DFT results

| Formula | Space group | Theory | Unit-cell volume [Å³] | Number of atoms in the cell | Volume per atom [Å³] |
|---|---|---|---|---|---|
| cubic LiCu3I4 | P-43m | r2SCAN+rVV10 | 213.6 | 8 | 26.70 |